Simulation summary

Hg$_3$O$_2$F$_2$ (space group P-1) by r2SCAN+D4 => magnetic moment 0.00 μB/formula unit
Fe$_2$Cu$_4$InGa (space group P4/mmm) by MGGAC (remark: another spin order may be lower) => magnetic moment 5.71 μB per formula unit
tetragonal Sr$_2$NiMoO$_6$ by r²SCAN (remark: other calculations of this phase find no net moment) => total spin moment 2.0 μB/formula unit
PtPdNi$_2$ (space group Cmmm) by LDA => magnetic moment 2.02 μB per formula unit
Pb2YOsO6 (space group C2/m) by r²SCAN => net magnetic moment per formula unit 0.00 μB
Ti$_3$SiN$_2$ (space group P6$_3$/mmc) by r²SCAN => net magnetic moment 0.00 μB/formula unit
Ti$_6$Ni$_{17}$Ge$_4$Si$_3$ (space group Fmm2) by r²SCAN => total magnetic moment 0.00 μB/formula unit
Sr$_2$Mn$_2$OS$_2$F$_2$ (space group I4/mmm) by r²SCAN => total spin moment 0.00 μB per formula unit